{"formula": "ZrTi2Fe4As4", "sg": "Pm, no. 6", "xc": "r2SCAN", "resistivity times mean free path along worst axis [×10⁻¹⁶ Ω m²]": 84.6}
{"formula": "Hf3Ni4Sb4", "sg": "I-42m, no. 121", "xc": "r2SCAN", "remark": "signs depend on the cell's orientation", "piezoelectric stress coefficient (e14) [C/m²]": 0.02, "piezoelectric stress coefficient (e36) [C/m²]": 0.06}
{"formula": "wurtzite aluminum nitride", "case": "magnesium–carbon complex (Mg(Al)–C(N))", "xc": "HSE06", "remark": "C_N–Mg_Al(+5) can rearrange into a lower defect; C_N–Mg_Al(+5) may not be converged; C_N(+5) may not be converged", "binding energy (positive if they attract) (Fermi level at the valence band's top) [eV]": 2.89}
{"formula": "HfAgZn11", "sg": "C2/m, no. 12", "xc": "r2SCAN", "unscreened plasma energy of free electrons [eV]": 5.24, "least unscreened plasma energy over polarisations [eV]": 4.44, "lowest plasmon [eV]": 12.56, "sunlight absorbed by an opaque piece [%]": 35, "daylight through a 10 nm film [%]": 16, "width of hyperbolic range [eV]": 0.00}
{"formula": "Cs3Cr2Cl9(10-10)", "sg": "P6_3/mmc, no. 194", "case": "a half-occupied layer of Cs termination above Cl", "xc": "r2SCAN+U+rVV10", "moment within spheres of topmost atoms (Cr) [μB]": 2.68}
{"formula": "TiGe2O6", "sg": "P-31m", "xc": "LDA", "lowest optical phonon at the zone centre (negative if imaginary) [cm⁻¹]": 157.9, "mean electronic relative permittivity": 5.841, "long-wavelength refractive index (mean over directions)": 2.417, "birefringence (extraordinary less ordinary index)": 0.102}
{"formula": "In2GaAlAs4", "sg": "Amm2, no. 38", "xc": "TASK", "calculated band gap [eV]": 1.16}
{"formula": "La5Fe2Bi", "sg": "Fmmm, no. 69", "xc": "r2SCAN", "bulk modulus [GPa]": 40}
{"formula": "K4PbNp3O12", "sg": "Im-3m, no. 229", "xc": "r2SCAN+U", "field gradient Vzz (K) [×10²¹ V/m²]": 1.10, "field gradient's asymmetry (K)": 0.00, "quadrupole coupling size (K) [MHz]": 1.60, "highest NQR line (K) [MHz]": 0.799, "field gradient Vzz (Pb) [×10²¹ V/m²]": 0.00}
{"formula": "Tl2CdVF6", "sg": "Fm-3m, no. 225", "xc": "r2SCAN+U shifted to the HSE06 gap", "refractive index at long wavelengths": 1.78, "electronic permittivity": 3.18, "refractive index at 589 nm": 1.82, "onset of direct absorption at 1 per μm [eV]": 2.87, "calculated onset above band gap [eV]": 1.34, "onset of direct absorption at 10 per μm [eV]": 5.50}
{"formula": "Zr4C2AsSe", "sg": "P-6m2, no. 187", "xc": "r2SCAN", "energy of formation [eV/atom]": -1.30}
{"formula": "ordered Zr0.25Ti0.75", "sg": "Cmcm, no. 63", "xc": "r2SCAN", "mean Bader charge (Zr) [e]": -0.47, "mean Bader charge (Ti) [e]": 0.16}
{"formula": "TaCo5", "sg": "P-62m", "case": "on the lattice of TaCu5", "xc": "PBEsol+DMFT", "largest lasting moment of a d shell in the paramagnet [μB]": 0.584, "largest instantaneous moment of a d shell [μB]": 1.587, "mass enhancement of the quasiparticles": 1.966}
{"formula": "RbBeCl3", "sg": "C2/m", "xc": "r2SCAN+rVV10", "energy above hull [meV/atom]": 0.0, "cohesive energy [eV/atom]": 3.75, "density [g/cm³]": 2.67}
{"formula": "CuGaCr4S8", "sg": "F-43m, no. 216", "xc": "r2SCAN", "gap slope with pressure [meV/GPa]": -13.4, "calculated gap slope with log volume [eV]": 1.30, "calculated least direct gap slope with log volume [eV]": 1.30, "log moment slope with log volume": 0.44, "hydrostatic bulk modulus [GPa]": 97.1}
{"formula": "MnCrN2", "sg": "P6_3/mmc, no. 194", "xc": "r2SCAN", "electrons per atom (filled shells, Mn 3d)": 5.3, "band centre from the Fermi level (filled shells, Mn 3d) [eV]": -3.71, "electrons per atom (filled shells, Cr 3d)": 4.5, "band centre from the Fermi level (filled shells, Cr 3d) [eV]": -3.32, "electrons per atom (filled shells, N 2p)": 4.2, "band centre from the Fermi level (filled shells, N 2p) [eV]": -5.25}